Simulation summary

SevenNet-l3i5+D3(BJ) (machine-learned potential) run on neon (#223) finished: volume of the conventional unit cell = 168.1 Å³, number of atoms in the cell = 8